DFT results

## Ba<sub>6</sub>Se<sub>5</sub> in C2/m
r2SCAN+rVV10 results
Ba-5d N(E<sub>F</sub>) per eV per Ba atom: 0.60
Se-4p N(E<sub>F</sub>) per eV per Se atom: 0.023